Simulation summary

Sn replacing In (Sn(In)) in intermetallic Ba2SrIn in P4/mmm, tetragonal (10% Sn-doped) was studied in DFT-r2SCAN, where its doped-site bond distance d_avg, averaged over the 8 nearest neighbours equals 3.604 angstrom.